DFT results

BLYP run on SnKH (space group No. 40) (remark: without LO-TO splitting) finished: ω_max(Γ) = 1362 1/cm
r2SCANh run on MnWO4 (space group P2/c) (remark: without LO-TO splitting) finished: ω_max(Γ) = 885 1/cm; vs measured: highest zone-centre phonon = 885 cm⁻¹ (Raman and IR spectroscopy)
r2SCAN+rVV10 run on IrAsS4 (space group No. 12) (remark: without LO-TO splitting) finished: ω_max(Γ) = 385 1/cm
r2SCAN run on ZrPbSr2O6 (space group No. 14) (remark: without LO-TO splitting) finished: ω_max(Γ) = 712 1/cm
HSE06 run on M'-TaGdO4, +1% biaxial strain in the (001) plane (remark: without LO-TO splitting) finished: ω_max(Γ) = 811 1/cm
PET-MAD-S 1.6+D3(BJ) (machine-learned potential) run on Au2AgPSe4 (space group No. 121) (remark: without LO-TO splitting) finished: ω_max(Γ) = 344 1/cm
EAM (force field) run on Cu5Pt3 (space group No. 166) (remark: without LO-TO splitting) finished: ω_max(Γ) = 259 1/cm
PET-MAD-S 1.6 (machine-learned potential) run on Pb3CdSTe3 (space group R3m) (remark: without LO-TO splitting) finished: ω_max(Γ) = 193 1/cm